Calculations on Cs2PdHg2H4 in I4/mmm with r2SCAN shifted to the HSE06 gap yield a high-frequency relative permittivity of 13.7, a long-wavelength birefringence of 3.431, a birefringence (λ = 589 nm) of 1.107, a direct-transition absorption onset at α = 1 × 10⁴ cm⁻¹ of 0.86 eV and a computed energy difference ΔE (absorption onset minus band gap) of 0.06 eV.
With r2SCAN+rVV10, we obtain for ordered CsMg0.5Cd0.5Bi in P-4m2 an E_hull of 0.0 meV/atom, a cohesive energy of the solid of 2.18 eV atom⁻¹, a crystallographic density Dx of 6.04 g cm⁻³ and a formation energy with SOC of -0.533 eV atom⁻¹.
Calculations on AmGa4La3O12 in Pm with r²SCAN yield a dNN(Ga–O) of 1.97 Å, a dNN(Am–O) of 2.37 Å and a dNN(La–O) of 2.42 Å.
With r2SCAN+rVV10, we obtain for the 119Sn Mössbauer spectrum of EuSnBr4 in R-3m an average isomer shift relative to CaSnO3 or SnO2 of 4.26 mm/s.
Calculations on Ta2La3As2N4 in I4/mmm with r²SCAN yield a heat of formation of -1.51 eV atom⁻¹.
Calculations on Ba2CuCl6 in P21/c with r2SCAN+rVV10 yield a valence band effective density of states Nv at 300 K of 3.6e+20 cm⁻³, a spacing between the uppermost valence band and the next one of like spin of 0.00 eV and a magnitude of the VBM offset between spin channels of 0.09 eV.
With HSE06+SOC, we obtain for hole transport in sphalerite-type CdSe a Seebeck coefficient (1e+18 cm⁻³ doping, 900 K) of 668 μV K⁻¹, a Seebeck coefficient (1e+19 cm⁻³ doping, 900 K) of 470 μV K⁻¹, a Seebeck coefficient (1e+20 cm⁻³ doping, 900 K) of 279 μV K⁻¹ and a Seebeck coefficient (1e+21 cm⁻³ doping, 900 K) of 129 μV K⁻¹.
With r²SCAN, we obtain for GaInZn in F-43m a perceptual lightness L* of 94, a CIE a* of -1, a b* of 2 and a chroma (C*ab) of 2.
With r²SCAN, we obtain for Ga4Pd3La in P4/mmm a ratio of absorption cross-section to particle volume for a small sphere suspended in water at wavelengths of 400 to 700 nm of 24 μm²/μm³ and a ratio of absorption cross-section to particle volume for a small sphere suspended in water at wavelengths of 700 to 1350 nm of 3.9 μm²/μm³.
Calculations on InPt4Ti3 in Pmma with r²SCAN yield an electric field gradient Vzz at In of -2.50 ×10²¹ V/m², an asymmetry parameter η of the In EFG tensor of 0.55, an In quadrupolar coupling magnitude of 46.6 MHz and a highest nuclear quadrupole resonance frequency of indium of 7.57 MHz.
Calculations on TiMn2F8 in C2/m with r2SCAN+U yield a computed direct-gap volume deformation potential aV of 2.66 eV, a fractional change in magnetic moment per fractional change in volume of 0.03 and a bulk modulus B of 56.7 GPa.
With HSE06, we obtain for the (010) surface of TiAl5 in C2/m (17.1 Å film) a computed Eg of 0.00 eV.
Calculations on 2H-NbSe2 in P63/mmc (+3% shear strain between [1-100] and [0001]) with r2SCAN+D3(BJ) yield a softest optical mode frequency at q = 0 (negative if unstable) of 17.59 1/cm.
With PET-OMat-S (machine-learned potential), we obtain for Zn4BeS3Te2 in R3m (+1% biaxial strain in the (10-10) plane) a softest optical mode frequency at q = 0 (negative if unstable) of 32.73 1/cm.
With r2SCAN+rVV10, we obtain for La5CaTe6 in C2/m a stiffness coefficient c44 of 47.5 GPa, a stiffness coefficient c55 of 47.7 GPa, a stiffness coefficient c66 of 30.1 GPa, a stiffness coefficient c15 of -25.2 GPa, a stiffness coefficient c25 of 25.6 GPa and a stiffness coefficient c35 of -0.3 GPa.
With r2SCAN+U, we obtain for the (01-2) facet of V3O5 in P-1 an E_ads(H) on an anion of -0.73 eV.
With r²SCAN, we obtain for hexagonal Ga2S3 in P6_1 an ordinary index of refraction no (E ⊥ c) of 2.327 and a n (E ∥ c) of 2.357.
With r²SCAN, we obtain for a random alloy of Sr4Ir0.5Pd0.5O6 in R-3c a mean separation between nearest-neighbor iridium and oxygen atoms of 2.06 Å and a mean separation between nearest-neighbor palladium and oxygen atoms of 2.06 Å.
With r²SCAN, we obtain for PtNi2Si2 in P4/mbm an average volume per atom of 12.1 Å3/atom.
Calculations on AlIn3N3Sb in P3m1 (on the lattice of In3AlN3As) with HSE06 (remark: without LO-TO splitting) yield a top zone-centre optical mode of 753 1/cm.
Calculations on Rb2PbCuF6 in I4/m with r2SCAN+U yield a net magnetic moment μ of 0.00 μB per atom.
With r²SCAN, we obtain for LaCdPO in R-3m a crystallographic density Dx of 6.064 g cm⁻³, a mean distance to the closest neighbouring atom of 2.454 Å, a unit cell dimension a of 4.192 Å, a lattice parameter c of 32.20 Å and a mean distance d_avg of the 4 nearest atoms from the Cd site of 2.637 Å.
With SevenNet-0 (machine-learned potential), we obtain for Al2Pd4YCa in P-6m2 a shear modulus (VRH average) of 28.38 GPa, a Young's modulus (Voigt–Reuss–Hill average) of 76.54 GPa, an elastic stiffness constant C11 of 146.3 GPa, an elastic stiffness constant C12 of 88.83 GPa, an elastic stiffness constant C13 of 59.92 GPa and an elastic stiffness constant C33 of 89.86 GPa.
Calculations on an Al_Zn center in ordered Mg0.125Zn0.875Se in F-43m (site 24g at 0 0.25 0.25) with HSE06 yield a trap level Et − Ev (0/+1) of 2.47 eV and a trap depth Ec − Et (0/+1) of 0.02 eV.
Calculations on the (001) facet of CoFeSrGe2 in I-4m2 (terminated by half a plane of Sr over Ge) with r²SCAN yield a μ_loc (topmost Fe atoms) of 2.62 μB and a μ_loc (topmost Co atoms) of 1.54 μB.
With r²SCAN, we obtain for IrV2Ti in F-43m a titanium 3d density of states at the Fermi energy per eV per titanium atom of 0.50, a vanadium 3d density of states at the Fermi energy per eV per vanadium atom of 0.63 and an iridium 5d density of states at the Fermi energy per eV per iridium atom of 0.17.
With r²SCAN, we obtain for interstitial H in NdPt in Pnma (remark: 4f moments left out) a binding energy of an extra hydrogen atom to the host lattice of 0.12 eV, a volume occupied by a single inserted H atom of 4.2 Å^3 and a difference in total cell magnetic moment (with minus without one interstitial H atom) of 0.00 μB.
With r2SCAN+rVV10, we obtain for a film of Ga(010) on C(001) (diamond type) (remark: this method failed its lab check) an interfacial work of separation of 2.72 J m⁻², a work of adhesion (capped at twice the metal surface energy) of 2.64 J m⁻² and a Young contact angle θY of 0 °. Experimentally, Ga on C (graphite) has a work of adhesion of 0.16 J/m² (1273 K, liquid metal, contact angle).
With r²SCAN, we obtain for a Dy contact to CdSe(10-10) a specific interface energy γi of -2.89 J m⁻².
Calculations on ordered Ga0.5In0.5As0.5Sb0.5 in P3m1 (+1.5% biaxial strain in the (11-20) plane) with PET-MAD-S 1.6 (machine-learned potential) yield an average volume per atom of 29.3 Å3/atom.
Calculations on NbGaO4 in C2/m with HSE06 yield a computed Eg of 5.22 eV.
Calculations on Na2CN2 in C2/m (at 300 K) with r²SCAN yield a median velocity of the phonons responsible for heat conduction of 3.1 km s⁻¹.